First-principles data

DFT (r2SCAN) gives orthorhombic strontium palladium germanide Sr₄Pd₃Ge (Pmm2) a unit-cell volume of 227.1 Å³ and a number of atoms in the cell of 8.